{"formula": "Ca2IrPdZn", "sg": "Imm2", "xc": "DFT (r2SCAN)", "electron–phonon coupling constant λ": 0.23, "relative contribution of the three lowest phonon branches to λ [%]": 36, "superconducting Tc [K]": 0.00, "superconducting Tc from anisotropic theory [K]": 0.00, "electronic specific heat coefficient γ including electron-phonon enhancement [mJ/(K² mol of formula units)]": 5.2, "density of states at the Fermi level for both spins [per eV per atom]": 0.36}
{"formula": "BaZnSn", "sg": "P63/mmc", "xc": "DFT (r2SCAN)", "electron–phonon coupling constant λ": 0.13, "relative contribution of the three lowest phonon branches to λ [%]": 28, "superconducting Tc [K]": 0.00, "superconducting Tc from anisotropic theory [K]": 0.00, "electronic specific heat coefficient γ including electron-phonon enhancement [mJ/(K² mol of formula units)]": 1.3, "density of states at the Fermi level for both spins [per eV per atom]": 0.16}
{"formula": "hexagonal Zr₅Sn₃N", "sg": "P6₃/mcm", "xc": "PBEsol + SOC", "electron–phonon coupling constant λ": 0.36, "relative contribution of the three lowest phonon branches to λ [%]": 13, "superconducting Tc [K]": 0.12, "superconducting Tc from anisotropic theory [K]": 0.12, "McMillan superconducting critical temperature [K]": 0.14, "Tc (Allen-Dynes) [K]": 0.14}
{"formula": "orthorhombic MnFeB₂", "sg": "Amm2", "xc": "DFT-PBEsol", "spin-resolved e-ph coupling parameter λ (minority spin)": 0.69, "transport e-ph coupling strength of minority-spin electrons": 0.74}